AgBiCr₂O₈ (P3̄m1, trigonal) by DFT-r2SCAN -> conduction-band effective mass parallel to the ab plane 2.2 m0, electron effective mass along the c axis 2.2 m0
Sn₃TeSe₆ (P2₁/m, monoclinic) by r2SCAN+rVV10 -> volume per atom 27.9 Å³ per atom
Mn₂Al₃ (P4₁32, cubic) by DFT-r2SCAN -> average atomic basin volume of manganese from Bader analysis 15.5 Å³, average atomic basin volume of aluminum from Bader analysis 13.0 Å³
PdCu₂Au (P4/mmm, tetragonal) by DFT-r2SCAN -> average atomic basin volume of palladium from Bader analysis 15.7 Å³, average atomic basin volume of copper from Bader analysis 11.0 Å³, average atomic basin volume of gold from Bader analysis 17.8 Å³
Ni₂CoV₃(PO₄)₆ (P1, triclinic) by r2SCAN+U -> elastic constant C24 -4.7 GPa, elastic constant C25 0.7 GPa, elastic constant C26 -18.0 GPa, elastic constant C34 -8.1 GPa, elastic constant C35 -15.3 GPa, elastic constant C36 -2.6 GPa
NpI₂Cl₅ (P1̄, triclinic) by r2SCAN+rVV10 -> me* 0.74 m0
SrAu2Te2 (P-3m1) by r2SCAN+rVV10 -> modulus of rigidity 16.2 GPa, modulus of elasticity in tension 43.2 GPa, negative ratio of transverse to axial strain 0.33, mass density 8.32 g/cm³, bulk modulus −V(∂P/∂V) 32.2 GPa, universal elastic anisotropy index 3.6
Ca₃WO₆(101̄)/AlInP₂(100) [zincblende (110)] heterostructure by r2SCAN+rVV10 with HSE06 band edges -> hole barrier from the film into the substrate -3.02 eV, electron barrier from the substrate into the film -0.59 eV